Calculations on alpha-FeSi₂ with r²SCAN yield a CIELAB lightness L* of 73, a CIE b* of 2 and a C*_ab of 2.